First-principles data

Co₆In₂CN (Fm3̄m, No. 225) by r2SCAN meta-GGA -> volume 11.2 Å³/atom
Al₂MoBO₆ (Pnma, No. 62), double counting: following, bands: r2scan, kelvin: 600 by r2SCAN+DMFT at 600 K -> magnetic ions' share of the states at the poorer edge of the gap by DMFT, taken as 0 if there is no gap or a wide band sets it 83 %
ZrSSe (P3m1), +1% biaxial strain in the (0001) plane by rev-vdW-DF2 -> calculated smallest direct gap 1.216 eV
Y4Zr3O12 (P1) by r2SCAN meta-GGA (remark: signs depend on the cell's orientation) -> piezoelectric stress coefficient (e31) -0.05 C/m², piezoelectric stress coefficient (e32) -0.67 C/m², piezoelectric stress coefficient (e33) -0.12 C/m², piezoelectric stress coefficient (e34) 0.13 C/m², piezoelectric stress coefficient (e35) 0.25 C/m², piezoelectric stress coefficient (e36) 0.21 C/m²
Y₄Ir₃Ge (Pmm2, No. 25) by r2SCAN meta-GGA -> colour CIELAB (L*) 80, colour CIELAB (a*) 1, colour CIELAB (b*) 0.00, colour CIELAB (C*) 1
CoAsO4 (I41md), holes by r2SCAN+U+SOC -> Seebeck coefficient at 300 K (doping 1e+18 per cm³) 719 μV/K, Seebeck coefficient at 300 K (doping 1e+19 per cm³) 521 μV/K, Seebeck coefficient at 300 K (doping 1e+20 per cm³) 326 μV/K, Seebeck coefficient at 300 K (doping 1e+21 per cm³) 157 μV/K
NbPTe₃Se (P1, No. 1) by r2SCAN+rVV10 -> net moment 0.00 μB/atom
MnGeO (Pmn2₁, No. 31) by r2SCAN meta-GGA -> states at the Fermi level per eV per atom of its element (Mn 3d) 0.19, states at the Fermi level per eV per atom of its element (Ge 4s) 0.059, states at the Fermi level per eV per atom of its element (Ge 4p) 0.22, states at the Fermi level per eV per atom of its element (O 2p) 0.081
CoAuS₂ (R3̄m, No. 166), at 300 K by r2SCAN meta-GGA -> lattice thermal conductivity 34 W/(m K), isotopically pure lattice thermal conductivity 34 W/(m K), lattice thermal conductivity in 100 nm grains 16 W/(m K), lattice thermal diffusivity 16 mm²/s, isochoric heat capacity 2.12 MJ/(m³ K), heat capacity weighted anharmonic linewidth percent of frequency 1.8
MnRhPtAl (F-43m), on the lattice of MnCoPtAl by DFT (PBEsol) -> lowest optical phonon at the zone centre (negative if imaginary) 167.7 cm⁻¹
NiTeO4 (Imma), at 300 K by r2SCAN+U -> lattice thermal conductivity (a) 12 W/(m K), lattice thermal conductivity (b) 22 W/(m K), lattice thermal conductivity (c) 10 W/(m K)
Fe₃Ga₃Si₂(0 1 2̄) slab (P1̄, No. 2) by r2SCAN meta-GGA -> work function 4.53 eV
Sr2PtGa3 (Pmm2) by r2SCAN meta-GGA -> states at the Fermi level 0.54 per eV per atom
Cd₂Sn₂PSb₃ (C2, No. 5), +1.2% biaxial strain in the (001) plane by MACE-MPA-0+D3(BJ) (machine-learned potential) -> volume 32.0 Å³/atom
Ac₃Cu₂CmO₈ (P4mm, No. 99) by r2SCAN+U -> net moment 0.00 μB per formula unit
Fr2NbBr4Cl2 (I4/mmm) by r2SCAN+rVV10 -> calculated least direct gap 0.47 eV, calculated band gap with spin-orbit coupling 0.47 eV